Calculated properties

TiV2Au in Ama2 was studied in r2SCAN, where its unit-cell volume (16 atoms) equals 243.2 Å³. AgCu2Ni in P4/mmm, tetragonal was studied in r2SCAN, where its cell volume equals 50.55 Å³ and its number of formula units Z equals 1. AgBa2P in R-3m, rhombohedral was studied in HSE06, where its unit cell volume (hexagonal axes, Z = 3) equals 475.4 Å³. Within mBEEF, Bi3LiO8 in C2/m, monoclinic is found to have a cell volume V (24 atoms) of 354.4 Å³ and a volume per atom of 14.76 Å³. AgAuCuZn in F-43m, cubic was studied in r2SCAN, where its cell volume (16 atoms) equals 238.6 Å³. Within WC, Ir2TiZn in P4/mmm, tetragonal is found to have a unit cell volume (4 atoms) of 55.85 Å³. Al3As4B in R3m, rhombohedral was studied in GFN1-xTB (tight binding), where its volume of the unit cell (hexagonal axes, Z = 3) equals 469.2 Å³. Within r2SCAN, GaN5Sc5 in P4/mmm, tetragonal is found to have a unit cell volume (11 atoms) of 131.3 Å³ and a volume per atom of 11.94 Å³.